Calculated properties

compound  symmetry  theory  result
SrAgSn  Imm2  DFT (r2SCAN)  electric field gradient (EFG) V_zz at silver nuclei 17.5 ×10²¹ V/m²; η_Q(Ag) 0.07; electric field gradient (EFG) V_zz at tin nuclei 17.4 ×10²¹ V/m²; η_Q(Sn) 0.00
CIPS (CuInP2S6)  Cc  r²SCAN+rVV10 shifted to the HSE06 gap  calculated absorption threshold measured from the band-gap energy 0.11 eV; direct absorption onset at α = 10 μm⁻¹ 3.54 eV; absorption coefficient at 589 nm from direct transitions 0.00 per μm; ideal solar cell efficiency for a 0.5 μm thick absorber with direct absorption only 6.9 %